r2SCAN+rVV10 shifted to the HSE06 gap predicts that C13H12CuN2O8 in P-1 has a RI at 589 nm (vibration direction 32° from a) of 1.47, a RI at 589 nm (12° from the c axis) of 1.85 and a n (λ = 589 nm, E at 21° to b) of 1.89.
r2SCAN+rVV10 predicts that Im-3m Li(100) on Fm-3m Co(100) has a work of separation (WoS) of 1.96 J/m², a shortest distance across the interface of 2.60 Å and a work function difference (film minus the substrate) of -1.42 eV.
r2SCAN predicts that triclinic Pd13Ga2 in P-1 has an electric field gradient Vzz at Ga of -3.04 ×10²¹ V/m², an asymmetry parameter of the electric field gradient at Ga of 0.14, a magnitude of the Ga quadrupole coupling constant of 12.6 MHz and a Ga NQR frequency ν_NQR (highest line) of 6.31 MHz.
GW (G₀W₀@r2SCAN) gives O1-CoO2 in P-3m1 a Z(VBM) of 0.64 and a renormalisation factor Z at the conduction-band minimum of 0.61.
r2SCAN gives ZrPd2In in Fm-3m a lowest ω_opt(Γ) (< 0 if imaginary) of 79.28 cm^-1.
HSE06 predicts that gratonite (Pb9As4S15) has a calculated band gap of 2.21 eV. Experiment gives Pb9As4S15 (R3m) a band gap of 1.6 eV (gratonite).
r2SCAN+rVV10 gives tetragonal LiUO2(PO4)·4H2O in P4/n an electric field gradient Vzz at P of -0.092 ×10²¹ V/m² and an asymmetry parameter of the electric field gradient at P of 0.00.
r2SCAN gives orthorhombic Ca2MgP2 in Cmc21 (evaluated at temperature T = 600 K) a κph ∥ a of 2.5 W/m-K, a κph ∥ b of 1.6 W/m-K and a c-axis lattice thermal conductivity of 2.0 W/m-K.
r2SCAN gives ScPd4Au in Cmmm an occupation n_3d per Sc atom of 1.7, an occupied Sc 3d band center relative to the Fermi level of -2.97 eV, an occupation n_4d per Pd atom of 9.4, an occupied Pd 4d band center relative to the Fermi level of -2.62 eV, an occupation n_5d per Au atom of 9.6 and an occupied Au 5d band center relative to the Fermi level of -4.96 eV.
r2SCAN predicts that a neutral nitrogen monovacancy in orthorhombic Mg3MoN4 in Pmn21 (N-rich limit) has an energy of formation of 3.70 eV.
HSE06 predicts that interstitial In in BaIn2O4 in P21/m has a charge-state transition level (3+/+) referenced to the VBM of 1.94 eV and a charge-state transition level (3+/+) under the CBM of 1.76 eV.
r2SCAN+SOC gives monoclinic MgSb2Se4 in C2/m (remark: The undoped crystal's own electrons and holes change the coefficient by 10 μV/K or more up to 10¹⁸ per cm³ at 900 K, and the second set's often at heavier doping and lower temperature too. Those values hang on the gap, and on giving electrons and holes the same relaxation time. r2SCAN usually makes a gap too narrow. HSE06 gives these bands a gap of 1.21 eV) an intrinsic Seebeck coefficient along the direction of highest electrical conductivity at 600 K of -721 μV/K, an intrinsic Seebeck coefficient along the direction of highest electrical conductivity at 900 K of -485 μV/K, an intrinsic thermopower along the second most conductive direction at 600 K of -98 μV/K, an intrinsic thermopower along the second most conductive direction at 900 K of -61 μV/K, an intrinsic Seebeck coefficient along the least conductive principal axis at 600 K of 188 μV/K and an intrinsic Seebeck coefficient along the least conductive principal axis at 900 K of 146 μV/K.